Computed values

orthorhombic MgSi₂O₅ [Cmcm] by PET-MAD-S 1.6 (machine-learned potential) => Hill-averaged shear modulus G_H 99.55 GPa, E_VRH 253.5 GPa, isotropic Poisson ratio (VRH) 0.274, polycrystalline longitudinal sound velocity 9.535 km/s, polycrystalline shear wave velocity 5.324 km/s, Debye temperature (elastic) 833.7 K
tetragonal intermetallic Pt₉CuIn₂ [P4/mmm] by r2SCAN meta-GGA => hyperbolic window width 0.00 eV, avg. Im ε_inter for λ from 800 to 2500 nm 41
orthorhombic calcium iron chromium oxide Ca₂FeCrO₅ [Pnma] by r²SCAN+U => V_zz at the Cr nucleus 4.46 ×10²¹ V/m², quadrupole asymmetry parameter for chromium 0.23, magnitude of the Cr quadrupole coupling constant 16.2 MHz, highest Cr NQR frequency 8.17 MHz
tetragonal calcium lanthanum ruthenium silicide CaLaRu₂Si₂ [P4mm] by r2SCAN meta-GGA => Fermi-level density of states 0.58 per eV per atom
CuAl2-type FeGe₂, temp. 300 K by r2SCAN meta-GGA => median free path ℓ of the phonons that carry heat 25 nm, thermal-conductivity-weighted median phonon group velocity 3.0 km/s, median relaxation time of heat-carrying phonons 7.9 ps
monoclinic CuBSeS [Cc], S vacancy by HSE06 hybrid DFT => transition level (2+/0) above E_v 0.40 eV, transition level (2+/0) below E_c 1.98 eV, acceptor level (0/-) above E_v 1.07 eV, acceptor level (0/-) below E_c 1.30 eV, double acceptor level (-/2-) above E_v 1.80 eV, double acceptor level (-/2-) below E_c 0.57 eV
cubic magnesium hafnium fluoride MgHfF₆ [Fm3̄m] by r2SCAN meta-GGA => energy offset between the first and second valence bands 0.00 eV
C8H6Cl2HgN4 [P2/c] by HSE06 hybrid DFT => calculated energy gap 3.73 eV
P-3m1 Ho2O2Se(0001) on C2/m MnPS3(001) by r²SCAN+rVV10 with HSE06 band edges (remark: 4f levels left out) => valence band offset ΔE_v (positive if lower in the substrate) 2.07 eV, conduction band offset ΔE_c (positive if lower in the substrate) 2.04 eV
PbNi2ScO6 [R3] by r²SCAN+U => mean atomic volume 11.0 A^3/atom
Ir₀.₇₅Rh₀.₂₅Si [Pnma], random solid solution by r2SCAN meta-GGA => E_form -0.77 eV atom⁻¹
Rb3Na2SiP3 [Ibam], (010) surface by r2SCAN meta-GGA => surface energy per unit area 0.15 J m⁻²
cubic cesium sodium iridium chloride Cs₂NaIrCl₆ [Fm3̄m], +0.8% [110] uniaxial strain by r2SCAN meta-GGA => lowest optical phonon frequency at Γ (imaginary shown as negative) 51.70 cm^-1, average high-frequency dielectric constant 3.067, directionally averaged long-wavelength refractive index 1.751
rhombohedral SrZn(SeO₄)₂ [R3̄], temp. 300 K by r2SCAN meta-GGA => a-axis lattice thermal conductivity of a single 100 nm grain 1.2 W/(m·K), lattice thermal conductivity along the b axis within a single 100 nm grain 1.2 W/(m·K), κ_L ∥ c (within one 100 nm grain) 1.0 W/(m·K)
tetragonal intermetallic NiGa₅ [I4/mcm], neutral Ni vacancy, nickel chemical potential at its upper limit by r2SCAN meta-GGA => unrelaxed defect formation energy 1.88 eV, total moment difference (final − initial) 0.0 μB
Ca2NiSn6 [Amm2] by r2SCAN meta-GGA => L* 81, CIELAB a* 0.00, CIE 1976 b* coordinate 4, CIELAB chroma C* 4